Calculated properties

Crystal	Symmetry	Method	Result
cubic perovskite CsGeI₃	-	r²SCAN+rVV10	volume of the conventional unit cell (5 atoms) 203.1 Å³; volume per atom 40.61 Å³
Cu2ZnSnSeS3	P1	DFT (r2SCAN)	volume of the conventional unit cell 165.1 Å³; number of atoms in the cell 8
intermetallic Hf₂Ti₂Ru	R3̄m, #166	r²SCAN+rVV10	volume of the conventional unit cell (hexagonal axes, Z = 3) 267.5 Å³; volume per atom 17.83 Å³
CdZn₂Te₃ (cadmium zinc telluride)	Cc, #9	PET-OMat-S (machine-learned potential)	volume of the conventional unit cell (24 atoms) 759.7 Å³; volume per atom 31.65 Å³
Zr2Mn3Co3Ir2	R-3m	DFT (r2SCAN)	volume of the conventional unit cell (hexagonal axes) 438.0 Å³; number of atoms in the cell 30
Sn₃ZrS₇Te	R3m, #160	DFT-PBE	volume of the conventional unit cell (hexagonal axes, Z = 3) 927.0 Å³
Ni2PtO4	P2221	r²SCAN+U	volume of the conventional unit cell 305.8 Å³; number of formula units Z 4; volume per atom 10.92 Å³
InN (indium nitride)	P6₃/mmc, #194	DFT-PBE	volume of the conventional unit cell 53.38 Å³; number of atoms in the cell 4